Calculated properties

- tetragonal CoPtRu2Al4 (P4mm): SevenNet-0 (machine-learned potential) elastic constant C44 62.09 GPa, Poisson's ratio (Hill average) 0.370, longitudinal speed of sound in a polycrystal 5.554 km/s, transverse speed of sound in a polycrystal 2.522 km/s, elastic Debye temperature 357.4 K
- NiWF<sub>6</sub> (R-3): DFT (PBEsol) elastic constant C44 32.72 GPa, largest spin moment on one atom 1.365 μB, Poisson's ratio (Hill average) 0.216, longitudinal speed of sound in a polycrystal 3.142 km/s, transverse speed of sound in a polycrystal 1.891 km/s, elastic Debye temperature 265.2 K
- Cd2AsI (I-42d): PET-MAD-S 1.6 (machine-learned potential) elastic constant C44 13.56 GPa, Poisson's ratio (Hill average) 0.344, longitudinal speed of sound in a polycrystal 2.896 km/s, transverse speed of sound in a polycrystal 1.413 km/s, elastic Debye temperature 145.7 K
- CsCaBi (P4/nmm), at 3 GPa: SevenNet-l3i5 (machine-learned potential) elastic constant C44 3.84 GPa, Poisson's ratio (Hill average) 0.407, longitudinal speed of sound in a polycrystal 2.519 km/s, transverse speed of sound in a polycrystal 0.996 km/s, elastic Debye temperature 98.55 K
- Ag2MgI4 (P-42m): PET-MAD-S 1.6 (machine-learned potential) elastic constant C44 9.43 GPa, Poisson's ratio (Hill average) 0.341, longitudinal speed of sound in a polycrystal 2.174 km/s, transverse speed of sound in a polycrystal 1.067 km/s, elastic Debye temperature 106.3 K
- SrHgAsI (R-3m): optB88-vdW elastic constant C44 6.64 GPa, Poisson's ratio (Hill average) 0.303
- BaZn<sub>2</sub>Bi<sub>2</sub> (P-3m1): PET-OMat-S (machine-learned potential) elastic constant C44 6.57 GPa, Poisson's ratio (Hill average) 0.351, longitudinal speed of sound in a polycrystal 2.576 km/s, transverse speed of sound in a polycrystal 1.232 km/s, elastic Debye temperature 129.3 K
- MnIrPt<sub>2</sub> (P4/mmm): DFT (PBEsol) (remark: not the ground state) elastic constant C44 169.2 GPa, Poisson's ratio (Hill average) 0.281, longitudinal speed of sound in a polycrystal 4.989 km/s, transverse speed of sound in a polycrystal 2.754 km/s, elastic Debye temperature 377.8 K